Crystal; Symmetry; Functional; Result
Mn3FeTe6; R3; r2SCAN; "energy above hull 72 meV/atom; cohesive energy 3.12 eV/atom; states at Fermi level 0.38 per eV per atom; unenhanced Sommerfeld coefficient 9.1 mJ/(mol K²); density 6.29 g/cm³; formation energy with spin-orbit coupling -0.318 eV/atom"
Sc6SbSe2S3; C2/m; r2SCAN; "energy above hull 62 meV/atom; cohesive energy 5.21 eV/atom; states at Fermi level 0.44 per eV per atom; unenhanced Sommerfeld coefficient 12.4 mJ/(mol K²); density 4.52 g/cm³; formation energy with spin-orbit coupling -1.826 eV/atom"
Rb3Pu3VS8; R-3m; r²SCAN+rVV10; "energy above hull 52 meV/atom; cohesive energy 4.63 eV/atom; states at Fermi level 0.50 per eV per atom; unenhanced Sommerfeld coefficient 17.8 mJ/(mol K²); density 5.10 g/cm³; formation energy with spin-orbit coupling -1.746 eV/atom"
ScNbCo2; P4/mmm; r2SCAN; "energy above hull 0.0 meV/atom; cohesive energy 5.21 eV/atom; states at Fermi level 0.53 per eV per atom; unenhanced Sommerfeld coefficient 4.96 mJ/(mol K²); density 7.01 g/cm³"